{"compound": "hexagonal TaTi₂", "space_group": "P6/mmm", "method": "r2SCAN", "net moment m per formula unit [Bohr magnetons]": 0.00}
{"compound": "monoclinic Cr₃RbO₈", "space_group": "C2/m", "method": "r2SCAN", "magnetic moment per formula unit [μB]": 0.00}
{"compound": "orthorhombic Mn₃CuRbTe₄", "space_group": "Imm2", "method": "r2SCAN+rVV10", "remark": "the magnetic order is undecided", "net moment [μB/formula unit]": 0.00}
{"compound": "Fe2CoAg", "space_group": "Pmmm", "method": "PBEsol", "remark": "another spin order may be lower", "total spin moment [μB per formula unit]": 6.77}
{"compound": "orthorhombic MnSiP", "space_group": "Cmce", "method": "r2SCAN", "net moment [μB/formula unit]": 0.00}
{"compound": "rhombohedral MoY₃S₆", "space_group": "R3̄", "method": "HSE06", "remark": "not the ground state", "total spin moment per formula unit [μB]": 3.00}
{"compound": "tetragonal La₄ON", "space_group": "P4/nmm", "method": "r2SCAN", "remark": "the magnetic order is undecided", "net magnetic moment [μB/formula unit]": 0.7}
{"compound": "orthorhombic Mg₂PbO₄", "space_group": "Imma", "method": "r2SCAN", "net moment m per formula unit [Bohr magnetons]": 0.00}
{"compound": "hexagonal CuSrP", "space_group": "P6₃/mmc", "method": "r2SCAN", "net moment [μB/formula unit]": 0.00}
{"compound": "zinc-blende AgI", "method": "r2SCAN", "total spin moment [μB/formula unit]": 0.00}
{"compound": "tetragonal Zn₂KAs₂", "space_group": "I4/mmm", "method": "PBEsol", "magnetic moment [μB per formula unit]": 0.00}
{"compound": "tetragonal TlBe₂Pt₂", "space_group": "I4/mmm", "method": "r2SCAN", "total magnetic moment [μB per formula unit]": 0.00}
{"compound": "PrMn2Ge2", "space_group": "I4/mmm", "method": "HSE06", "remark": "other calculations of this phase find no net moment", "total spin moment [μB per formula unit]": 9.72}
{"compound": "monoclinic MoZnCl₄", "space_group": "Cm", "method": "r2SCAN+U+rVV10", "net moment [μB/formula unit]": 0.00}
{"compound": "tetragonal ZrBa₂Si₂O₈", "space_group": "P4bm", "method": "r2SCAN", "magnetic moment [μB per formula unit]": 0.00}
{"compound": "trigonal BeMg₁₉Se₂₀", "space_group": "P3m1", "method": "r2SCAN+rVV10", "net moment per formula unit [μB]": 0.00}
{"compound": "CsK2IrO4", "space_group": "I4/mmm", "method": "r2SCAN", "net moment [μB/formula unit]": 0.00}
{"compound": "AgIrO2", "space_group": "R-3m", "method": "r2SCAN+rVV10", "total magnetic moment per formula unit [μB]": 0.00}
{"compound": "orthorhombic Ca₃SrO₄", "space_group": "Cmmm", "method": "r2SCAN", "total spin moment per formula unit [μB]": 0.00}
{"compound": "cubic AgS₂", "space_group": "Pa3̄", "method": "r2SCAN+rVV10", "total magnetic moment [μB/formula unit]": 0.00}
{"compound": "rhombohedral NiCo", "space_group": "R3̄m", "method": "SCAN", "total spin moment [μB/formula unit]": 2.54}
{"compound": "cubic CoCsCl₃", "space_group": "Pm3̄m", "method": "r2SCAN+U+rVV10", "net moment m per formula unit [Bohr magnetons]": 0.00}
{"compound": "cubic Mg₃Pr", "space_group": "Fm3̄m", "method": "r2SCAN", "remark": "4f moments left out", "total magnetic moment per formula unit [μB]": 0.00}
{"compound": "monoclinic Nb₂Ti₂Cu₃O₁₂", "space_group": "C2/m", "method": "r2SCAN+U", "magnetic moment [μB per formula unit]": 0.00}
{"compound": "L21 Fe2CoGa", "space_group": "Fm-3m", "method": "WC", "net moment m per formula unit [Bohr magnetons]": 5.97}
{"compound": "tetragonal ScFe₂WN", "space_group": "P4/mmm", "method": "WC", "total spin moment [μB per formula unit]": 0.00}
{"compound": "rock-salt EuS", "space_group": "Fm-3m", "method": "r2SCAN+rVV10", "net moment m per formula unit [Bohr magnetons]": 6.99}
{"compound": "rhombohedral MgCs₄Br₆", "space_group": "R3̄c", "method": "r2SCAN+rVV10", "net magnetic moment [μB per formula unit]": 0.00}
{"compound": "Li2ReCl6", "space_group": "R-3", "method": "HSE06@PBE", "remark": "other calculations of this phase find no net moment", "magnetic moment [μB/formula unit]": 3.00}
{"compound": "tetragonal PtAsBr", "space_group": "P4₂/mmc", "method": "r2SCAN", "total magnetic moment [μB per formula unit]": 0.00}
{"compound": "cubic Ni₂SrBaO₆", "space_group": "Fm3̄m", "method": "LAK", "remark": "doubtful; another spin order may be lower", "magnetic moment [μB/formula unit]": 2.52}
{"compound": "Na3BF6", "space_group": "Fm-3m", "method": "r2SCAN+rVV10", "magnetic moment [μB/formula unit]": 0.00}